| formula | space group | case | method | result |
|---|---|---|---|---|
| Ba2HoB2O6Cl | P21/m, #11 | Cl monovacancy | r2SCAN with HSE06 band edges | emission width at 300 K (hole capture at charge 0) 0.56 eV |
| hexagonal La2O3 | - | complex of Ge incorporated on the La sublattice and an O self-interstitial | PBE0 | transition level above valence band (+3/+2) 1.14 eV; transition level above valence band (+2/+1) 1.26 eV; transition level above valence band (+1/-1) 2.07 eV |
| Ca2Zn5Si3 (calcium zinc silicide) | P-4m2, #115 | - | DFT-r2SCAN | mean Bader basin volume (Ca) 14.1 Å³; mean Bader basin volume (Zn) 18.2 Å³; mean Bader basin volume (Si) 20.8 Å³ |
| intermetallic Sc8CoAg2 | C2/m, #12 | - | DFT-r2SCAN | shear modulus 34.2 GPa; Young's modulus 88.0 GPa; Poisson ratio 0.29; density 4.50 g/cm³; hydrostatic bulk modulus 69.0 GPa; universal anisotropy index 0.39 |
| CoFeCl4 (cobalt iron chloride) | P-42c, #112 | - | r2SCAN+U+rVV10 | mean Bader charge (Co) 1.23 e; mean Bader charge (Fe) 1.33 e; mean Bader charge (Cl) -0.64 e |
| Y3As2Bi | P-3m1, #164 | biaxial ε∥ = -1.6%, (0001) plane | r2SCAN+D3(BJ)-ATM | density of states within about 0.2 eV of the Fermi level 0.187 states/eV per atom; energy relative to the unstrained cell 5.664 meV/atom; mean in-plane stress, positive in tension -2.082 GPa |
| intermetallic Sc3Cu3Zn8 | Immm, #71 | - | DFT-r2SCAN | absorption of a small sphere in water (400 to 700 nm) 23 μm²/μm³; absorption of a small sphere in water (700 to 1350 nm) 3.9 μm²/μm³ |
| AgMg2F5 (silver magnesium fluoride) | Cmcm, #63 | - | DFT-r2SCAN | volume 14 Å³/atom |